Simulation summary

Crystal, Space group, Case, Method, Result, measured
epsilon1-copper germanide, -, +1.5% isotropic strain within the (001) plane, r2SCAN meta-GGA, frequency of the lowest Γ-point optical mode (negative values denote imaginary frequencies) 100.9 cm-1, -
CoGdSi, P4/nmm, -, DFT (PBEsol), frequency of the lowest Γ-point optical mode (negative values denote imaginary frequencies) 101.3 cm-1, -
MgS (magnesium sulfide), P3m1, -, DFT (PBEsol), frequency of the lowest Γ-point optical mode (negative values denote imaginary frequencies) 45.14 cm-1; ε_∞ (isotropic average) 4.141; orientationally averaged refractive index in the long-wavelength limit 2.035; linear birefringence (e-ray index minus o-ray index) 0.018, "MgS (Fm-3m): refractive index 2.271 (at 589 nm, 298 K); MgS (rock-salt, Fm-3m): electronic permittivity 5.11"
Rb2Cs2OIBr, I4mm, -, DFT (PBEsol), frequency of the lowest Γ-point optical mode (negative values denote imaginary frequencies) 29.37 cm-1, -
AgScSe2, I-42d, on the lattice of AgInSe2, DFT (PBEsol), frequency of the lowest Γ-point optical mode (negative values denote imaginary frequencies) 25.18 cm-1, -
CoSc2, I4/mcm, -, HSE06 hybrid DFT, frequency of the lowest Γ-point optical mode (negative values denote imaginary frequencies) 124.1 cm-1, -
Ga5InSe5S, Cm, at 3 GPa, rVV10, frequency of the lowest Γ-point optical mode (negative values denote imaginary frequencies) 51.06 cm-1, -
Al3GaSbAs3, R3m, -, r2SCAN meta-GGA, frequency of the lowest Γ-point optical mode (negative values denote imaginary frequencies) 48.05 cm-1, -
NiYP, P6_3/mmc, -, DFT (PBEsol), frequency of the lowest Γ-point optical mode (negative values denote imaginary frequencies) 128.4 cm-1, -
ZnPdCuMg, F-43m, -, MACE-MPA-0 (machine-learned potential), frequency of the lowest Γ-point optical mode (negative values denote imaginary frequencies) 105.2 cm-1, -
Mg2Cd3S3Te2, R3m, -1.6% uniaxial strain along [11-20], HSE06 hybrid DFT, frequency of the lowest Γ-point optical mode (negative values denote imaginary frequencies) 25.77 cm-1, -
GaCuNi3Ca2Si, P3m1, -, MACE-MPA-0 (machine-learned potential), frequency of the lowest Γ-point optical mode (negative values denote imaginary frequencies) 54.00 cm-1, -
TiCu2Al, Fm-3m, -, optB88-vdW, frequency of the lowest Γ-point optical mode (negative values denote imaginary frequencies) 150.5 cm-1, -
Cd3SSeTe, Imm2, at the lattice parameters of Hg3SSeTe, r2SCAN meta-GGA, frequency of the lowest Γ-point optical mode (negative values denote imaginary frequencies) 37.48 cm-1, -
In3Rh2, P-3m1, "-2.4% [0001] uniaxial strain, lateral dimensions fixed", PET-OMat-S (machine-learned potential), frequency of the lowest Γ-point optical mode (negative values denote imaginary frequencies) 103.8 cm-1, -
In6NP4As, R3, +2% biaxial strain in the (0001) plane, GFN1-xTB (tight binding), frequency of the lowest Γ-point optical mode (negative values denote imaginary frequencies) 43.66 cm-1, -
Sb3GaN4, P3m1, -, r2SCAN meta-GGA, frequency of the lowest Γ-point optical mode (negative values denote imaginary frequencies) 49.45 cm-1, -
Ga3InP2As2, P3m1, at 4 GPa, PET-OMAD-S (machine-learned potential), frequency of the lowest Γ-point optical mode (negative values denote imaginary frequencies) 38.01 cm-1, -
C20H8S2, P2_1/c, at 3 GPa, r2SCAN+D3(BJ), frequency of the lowest Γ-point optical mode (negative values denote imaginary frequencies) 34.58 cm-1, -
Mg2BN2Cl, C2/c, at the lattice parameters of Mg2BN2Br, MACE-MPA-0 (machine-learned potential), frequency of the lowest Γ-point optical mode (negative values denote imaginary frequencies) 99.43 cm-1, -
InCuBe2Te4, I-42m, -, r2SCAN meta-GGA, frequency of the lowest Γ-point optical mode (negative values denote imaginary frequencies) 71.70 cm-1; ε_∞ (isotropic average) 8.617; orientationally averaged refractive index in the long-wavelength limit 2.936, -
Na2ZnBr2I2, P1, -, r2SCAN meta-GGA, frequency of the lowest Γ-point optical mode (negative values denote imaginary frequencies) 30.57 cm-1; ε_∞ (isotropic average) 2.821; orientationally averaged refractive index in the long-wavelength limit 1.680, -
CaTiH6, R-3, -, DFT-LDA, frequency of the lowest Γ-point optical mode (negative values denote imaginary frequencies) -1323 cm-1, -
θ-TaN, P-6m2, +0.75% biaxial strain in the (10-10) plane, HSE06 hybrid DFT, frequency of the lowest Γ-point optical mode (negative values denote imaginary frequencies) 526.1 cm-1, -
La4Se3O4, Amm2, -0.8% isotropic strain within the (010) plane, r2SCAN meta-GGA, frequency of the lowest Γ-point optical mode (negative values denote imaginary frequencies) 37.24 cm-1; orientationally averaged refractive index in the long-wavelength limit 2.818, -
K2TeBr4I2, I4/m, -, HISS, frequency of the lowest Γ-point optical mode (negative values denote imaginary frequencies) 16.73 cm-1, -
Ni2Ti, Fd-3m, uniaxially strained by -1.6% along [001], PET-OMAD-S (machine-learned potential), frequency of the lowest Γ-point optical mode (negative values denote imaginary frequencies) 29.53 cm-1, -
LaAuGa2, R-3m, -, PET-MAD-S 1.6 (machine-learned potential), frequency of the lowest Γ-point optical mode (negative values denote imaginary frequencies) 74.95 cm-1, -
MgPb2S3, P3m1, -, PET-OMAD-S (machine-learned potential), frequency of the lowest Γ-point optical mode (negative values denote imaginary frequencies) -40.50 cm-1, -
GeSnS2, C2/m, -, r2SCAN meta-GGA, frequency of the lowest Γ-point optical mode (negative values denote imaginary frequencies) -104.5 cm-1, -
Pt6PdFe2, C2/m, -, EAM (force field), frequency of the lowest Γ-point optical mode (negative values denote imaginary frequencies) 65.07 cm-1, -
Ca5SrP3At3, Cm, at 3 GPa, DFT (PBEsol), frequency of the lowest Γ-point optical mode (negative values denote imaginary frequencies) 57.71 cm-1; ε_∞ (isotropic average) 6.984; orientationally averaged refractive index in the long-wavelength limit 2.643, -